Simulation summary

formula  space group  functional  result
C14 HoMg₂  -  r²SCAN  unit cell volume 306.4 Å³; number of formula units Z 4
Y₂Sc₂Zr₂BeB₁₁  No. 6  r²SCAN  unit cell volume (18 atoms) 199.1 Å³
Nb₅Mn  No. 65  r²SCAN  unit cell volume (Z = 2) 201.0 Å³
yttrium fluorosulfide  No. 62  PET-MAD-S 1.6 (machine-learned potential)  unit cell volume 246.2 Å³; number of formula units Z 4; volume per atom 20.52 Å³
In₃P₂As  No. 186  r²SCAN  unit cell volume 319.7 Å³; number of formula units Z 2
cyanogen chloride  No. 59  r²SCAN  unit cell volume 126.0 Å³; number of formula units Z 2
CdSn₄Se₅  No. 87  r²SCAN  unit cell volume (Z = 2) 532.4 Å³; volume per atom 26.62 Å³
Bi₂TeO₆  No. 148  r2SCAN+D3  unit cell volume (hexagonal axes, Z = 3) 405.3 Å³; volume per atom 15.01 Å³
yttrium niobate  No. 115  PBEsol  unit cell volume 67.61 Å³; number of atoms in the cell 6; volume per atom 11.27 Å³
Janus SnSSe  P3m1  vdW-DF-cx  unit cell volume (3 atoms) 74.47 Å³
SiSn  No. 221  PBE  unit cell volume 42.55 Å³; number of atoms in the cell 2; volume per atom 21.27 Å³
LiCu₂TaSe₄  No. 121  vdW-DF-cx  unit cell volume (16 atoms) 348.5 Å³; volume per atom 21.78 Å³
K2LiPbBr5  Cmc21  r2SCAN+rVV10  unit cell volume (Z = 4) 1120 Å³
VIr₃In₂  No. 123  r²SCAN  unit cell volume 95.04 Å³; number of formula units Z 1
Mg₂Cd₃S₅  No. 119  r²SCAN  unit cell volume 484.9 Å³; number of formula units Z 2
PtCo3Ge2  P4mm  PBEsol  unit cell volume 76.62 Å³; number of formula units Z 1
face-centered cubic lead  -  PBEsol  unit cell volume 121.1 Å³; number of atoms in the cell 4
Hg3S2Se  C2/c  rev-vdW-DF2  unit cell volume (24 atoms) 617.1 Å³; volume per atom 25.71 Å³
HfCoNi2Si4  Pm  PBEsol  unit cell volume (Z = 1) 102.7 Å³
TiCr2Mn  F-43m  r²SCAN  unit cell volume 212.6 Å³; number of atoms in the cell 16; volume per atom 13.29 Å³
chromium tetrafluoride  No. 14  vdW-DF2  unit cell volume (10 atoms) 124.6 Å³; volume per atom 12.46 Å³
GeVCSn  P-4m2  PBE  unit cell volume (Z = 2) 148.5 Å³
CaWF₆  No. 225  MS-PBEl  unit cell volume 622.2 Å³; number of formula units Z 4; volume per atom 19.44 Å³
SiI₂ClF₅  No. 1  r2SCAN+D4  unit cell volume (9 atoms) 209.0 Å³; volume per atom 23.22 Å³
InS  Pnnm  r²SCAN  unit cell volume 198.8 Å³; number of atoms in the cell 8
arsenic triselenide  No. 166  PBE+D3(BJ)  unit cell volume (hexagonal axes, Z = 3) 335.1 Å³; volume per atom 22.34 Å³
CFTS  No. 42  MACE-MPA-0 (machine-learned potential)  unit cell volume (Z = 4) 644.0 Å³; volume per atom 20.12 Å³
MgCrIrS₄  No. 74  r²SCAN  unit cell volume 523.0 Å³; number of atoms in the cell 28
AgPdAu₆  No. 139  PBEsol  unit cell volume (Z = 2) 265.5 Å³
KAsSeO₆  No. 149  r²SCAN  unit cell volume 122.1 Å³; number of formula units Z 1
BiSbTe₃  No. 160  r2SCAN+rVV10  unit cell volume (hexagonal axes) 509.3 Å³; number of atoms in the cell 15; volume per atom 33.95 Å³
Y₂Mg₃As₂P₂  No. 6  r2SCAN+rVV10  unit cell volume (Z = 1) 208.7 Å³; volume per atom 23.19 Å³